DFT results

r²SCAN+rVV10 gives C14H14Cu2I2N4 (C2/c) an average QTAIM charge of Cu of 0.56 e, an average QTAIM charge of C of 0.29 e, an average QTAIM charge of N of -1.29 e, an average QTAIM charge of H of 0.07 e and an average QTAIM charge of I of -0.52 e.
r²SCAN+U predicts that Cu2FeO4 (Pm) has an average QTAIM charge of Cu of 1.31 e, an average QTAIM charge of Fe of 1.93 e and an average QTAIM charge of O of -1.14 e.
r2SCAN gives ZrCoZn4 (Pmma) an average QTAIM charge of Zr of 1.48 e, an average QTAIM charge of Co of -0.68 e and an average QTAIM charge of Zn of -0.20 e.
r2SCAN predicts that PdGaO2 (R-3m) has an average QTAIM charge of Pd of 0.47 e, an average QTAIM charge of Ga of 2.00 e and an average QTAIM charge of O of -1.23 e.
r2SCAN gives Ca3Ag4Zn2 (C2/m) an average QTAIM charge of Ca of 1.40 e, an average QTAIM charge of Ag of -0.90 e and an average QTAIM charge of Zn of -0.29 e.
r2SCAN gives Y2HfN3 (I4/mmm) an average QTAIM charge of Y of 1.88 e, an average QTAIM charge of Hf of 2.17 e and an average QTAIM charge of N of -1.97 e.
r2SCAN predicts that AcSnSbO6 (P-31c) has an average QTAIM charge of Ac of 2.43 e, an average QTAIM charge of Sn of 2.56 e, an average QTAIM charge of Sb of 3.05 e and an average QTAIM charge of O of -1.34 e.
r²SCAN+rVV10 gives Tl2USnTe4 (P2/m) an average QTAIM charge of Tl of 0.47 e, an average QTAIM charge of U of 1.74 e, an average QTAIM charge of Sn of 0.74 e and an average QTAIM charge of Te of -0.85 e.
r²SCAN+rVV10 predicts that Ca5In4Sb5 (P4nc) has an average QTAIM charge of Ca of 1.41 e, an average QTAIM charge of In of -0.08 e and an average QTAIM charge of Sb of -1.35 e.
r²SCAN+rVV10 gives RbBiIn2Br6 (R3) an average QTAIM charge of Rb of 0.85 e, an average QTAIM charge of Bi of 1.54 e, an average QTAIM charge of In of 0.73 e and an average QTAIM charge of Br of -0.64 e.
r2SCAN predicts that Sr5Ga5Si (P-6m2) has an average QTAIM charge of Sr of 1.26 e, an average QTAIM charge of Ga of -0.78 e and an average QTAIM charge of Si of -2.40 e.
r²SCAN+U+rVV10 predicts that Rb2BaMnI6 (R-3) has an average QTAIM charge of Rb of 0.85 e, an average QTAIM charge of Ba of 1.49 e, an average QTAIM charge of Mn of 1.25 e and an average QTAIM charge of I of -0.74 e.
r2SCAN gives Sc3FeIn3Ge2 (P-62m) an average QTAIM charge of Sc of 1.49 e, an average QTAIM charge of Fe of -0.75 e, an average QTAIM charge of In of -0.21 e and an average QTAIM charge of Ge of -1.55 e.
r²SCAN+rVV10 gives Ag2TcI6 (R-3) an average QTAIM charge of Ag of 0.39 e, an average QTAIM charge of Tc of 1.01 e and an average QTAIM charge of I of -0.30 e.
r2SCAN gives AgAu5Al (P4/mmm) an average QTAIM charge of Ag of 0.29 e, an average QTAIM charge of Au of -0.48 e and an average QTAIM charge of Al of 2.11 e.
r²SCAN+rVV10 gives USnTe4 (Cmc21) an average QTAIM charge of U of 1.72 e, an average QTAIM charge of Sn of 0.70 e and an average QTAIM charge of Te of -0.61 e.
r2SCAN gives V3As2 (C2/m) an average QTAIM charge of V of 0.91 e and an average QTAIM charge of As of -1.37 e.
r2SCAN gives PdAl3 (Pnma) an average QTAIM charge of Pd of -3.88 e and an average QTAIM charge of Al of 1.29 e.
r²SCAN+rVV10 gives C17H12F12N12 (I-4) an average QTAIM charge of C of 0.76 e, an average QTAIM charge of H of 0.12 e, an average QTAIM charge of N of -0.52 e and an average QTAIM charge of F of -0.67 e.
r²SCAN+rVV10 predicts that C11H7Cl2NS (P21) has an average QTAIM charge of C of 0.09 e, an average QTAIM charge of H of 0.07 e, an average QTAIM charge of N of -1.28 e, an average QTAIM charge of S of 0.19 e and an average QTAIM charge of Cl of -0.22 e.
r2SCAN gives Sr6NbO8 (Fm-3m) an average QTAIM charge of Sr of 1.55 e, an average QTAIM charge of Nb of 2.42 e and an average QTAIM charge of O of -1.46 e.
r2SCAN predicts that K3Nb8O21 (P63/mcm) has an average QTAIM charge of K of 0.89 e, an average QTAIM charge of Nb of 2.85 e and an average QTAIM charge of O of -1.21 e.
r²SCAN+U predicts that MnIn2OsO8 (Cmmm) has an average QTAIM charge of Mn of 1.85 e, an average QTAIM charge of In of 2.04 e, an average QTAIM charge of Os of 2.82 e and an average QTAIM charge of O of -1.09 e.
r2SCAN predicts that Zr5CdPb3 (P63/mcm) has an average QTAIM charge of Zr of 1.08 e, an average QTAIM charge of Cd of -0.91 e and an average QTAIM charge of Pb of -1.49 e.